Simulation summary

Q: What does r²SCAN with HSE06's shift give for amorphous zinc aluminum oxide (Al/(Zn+Al) = 0.26) (remark: a learned potential made the glass)?
A: The refractive index (633 nm) is 1.895.

Q: What does r²SCAN with HSE06's shift give for amorphous tin zinc hafnium oxide (Zn/(Sn+Zn+Hf) = 0.27, Hf/(Sn+Zn+Hf) = 0.07) (remark: a learned potential made the glass)?
A: The refractive index (633 nm) is 2.073.